DFT results

Zr3Ti3Sn2 in P-6m2 | DFT (LDA) (remark: doubtful: it includes the strain energy of another functional's geometry) | energy of formation: -0.3 eV/atom
CoGaBrCl4 in P-1 | r2SCAN+U+rVV10 | net moment: 0.0 μB/atom
Pd2TiTe3 in P2_1/m | r2SCAN+rVV10 | states at Fermi level with spin-orbit coupling: 0.69 per eV per atom
NiFe5(PO4)6 in P1 | r2SCAN+U | density: 3.54 g/cm³
ordered Cd0.75Zn0.25S0.75Te0.25 in Pm, (010) biaxial strain, ε = +1% | DFT (PBEsol) | lowest optical phonon at the zone centre (negative if imaginary): 42.06 cm⁻¹
Ca2PtN2 in I4/mmm | DFT (r2SCAN) | mean spins with what they induce (Pt): 1.49 μB
Ta6Nb2CN3 in P2/m, V_Ta⁰ (site 2 of 3), 24-site supercell | hybrid DFT (HSE06) | density of states within about 0.4 eV of the Fermi level: 0.329 states/eV per atom
Na3AuO2 in P4_2/mnm, T = 300 K | DFT (r2SCAN) | median free path (heat carriers): 24 nm | median speed (heat carriers): 1.8 km/s | median lifetime (heat carriers): 10 ps